Computed values

rhombohedral In<sub>4</sub>Ir<sub>2</sub>Zn (R-3m) was studied in r2SCAN, where its N(E<sub>F</sub>) with SOC equals 0.42 per eV per atom.
monoclinic Ac<sub>3</sub>Pt<sub>4</sub>Si<sub>2</sub> (C2/m) was studied in r2SCAN, where its N(E<sub>F</sub>) with SOC equals 0.51 per eV per atom.
hexagonal BiPd<sub>6</sub>Sb<sub>2</sub> (P-62m) was studied in r2SCAN, where its N(E<sub>F</sub>) with SOC equals 0.61 per eV per atom.
Within r2SCAN+rVV10, rhombohedral Bi<sub>2</sub>SbSn (R-3m) is found to have a N(E<sub>F</sub>) with SOC of 0.56 per eV per atom.
ScTe5 (Cm) was studied in r2SCAN+rVV10, where its N(E<sub>F</sub>) with SOC equals 0.25 per eV per atom.
tetragonal InOs<sub>2</sub>Pa<sub>2</sub> (P4/mbm) was studied in r2SCAN, where its N(E<sub>F</sub>) with SOC equals 0.82 per eV per atom.
monoclinic Fe<sub>2</sub>Pt<sub>8</sub>V (C2/m) was studied in r2SCAN, where its N(E<sub>F</sub>) with SOC equals 0.77 per eV per atom and its cohesive energy including spin-orbit coupling equals 5.33 eV/atom.
Y3RuGa3Sn2 (P-62m) was studied in r2SCAN, where its N(E<sub>F</sub>) with SOC equals 0.28 per eV per atom.
monoclinic Ag<sub>5</sub>Au<sub>2</sub>Zn<sub>5</sub> (C2/m) was studied in r2SCAN, where its N(E<sub>F</sub>) with SOC equals 0.24 per eV per atom.
AgAu8Zn2 (C2/m) was studied in r2SCAN, where its N(E<sub>F</sub>) with SOC equals 0.28 per eV per atom.
Within r2SCAN, Ba3ZrOs2O9 (P63/mmc) is found to have a N(E<sub>F</sub>) with SOC of 0.30 per eV per atom.
orthorhombic Au<sub>4</sub>Fr<sub>3</sub> (Cmcm) was studied in r2SCAN, where its N(E<sub>F</sub>) with SOC equals 0.20 per eV per atom.
Within r2SCAN, monoclinic AuGa<sub>2</sub>Zn<sub>8</sub> (C2/m) is found to have a N(E<sub>F</sub>) with SOC of 0.25 per eV per atom.
tetragonal Ba<sub>2</sub>CuHgO<sub>5</sub>Tl (I4mm) was studied in r2SCAN+U, where its N(E<sub>F</sub>) with SOC equals 0.16 per eV per atom.
TiTaSi2P2 (P4mm) was studied in r2SCAN, where its N(E<sub>F</sub>) with SOC equals 0.25 per eV per atom and its cohesive energy including spin-orbit coupling equals 5.40 eV/atom.
Ti2Pd3Au6 (C2/m) was studied in r2SCAN, where its N(E<sub>F</sub>) with SOC equals 0.43 per eV per atom.